{"compound": "C5H4MgN2O5", "space_group": "P21", "method": "HSE", "theoretical minimum direct band gap [eV]": 4.68, "bandgap calculated with spin–orbit coupling (SOC) [eV]": 4.61}
{"compound": "silver chromium diselenide", "space_group": "R3m", "method": "r2SCAN shifted to the HSE06 gap", "long-wavelength limit of the optical refractive index n∞": 3.15, "electronic dielectric constant": 9.89, "refractive index at a wavelength of 589 nm": 4.12, "long-wavelength refractive-index anisotropy": 0.018, "birefringence at 589 nm": 0.082, "direct absorption onset at α = 1 μm⁻¹ [eV]": 1.92}
{"compound": "CaFe2O4-type Dy2BaS4", "method": "r2SCAN+rVV10", "closest Dy–S contact distance [angstrom]": 2.69, "closest Ba–S contact distance [angstrom]": 3.18}
{"compound": "orthorhombic LaGaO3", "space_group": "Pnma", "method": "PBE0", "remark": "of the electrons alone, at long wavelengths", "index of refraction (n)": 2.08, "birefringence": 0.0286}
{"compound": "Mo6CaSe4S4", "space_group": "P1", "method": "r²SCAN", "theoretical VBM–CBM gap [eV]": 0.0}
{"compound": "WCaB3", "space_group": "P21/m", "method": "r²SCAN", "C44 [GPa]": 158, "C55 [GPa]": 116, "C66 [GPa]": 167, "C15 [GPa]": -12.5, "C25 [GPa]": 17.5, "C35 [GPa]": 46.1}
{"compound": "delafossite palladium cobalt oxide", "system": "(01-12) surface plane, terminated by O over CoPd", "method": "r2SCAN+U", "surface relaxation Δz of the outer O atoms (relative to the slab center, outward positive) [angstrom]": -0.04}
{"compound": "Bi2O6Se", "space_group": "Ccce", "method": "r²SCAN", "valence-band separation Ev1 − Ev2 [eV]": 0.00}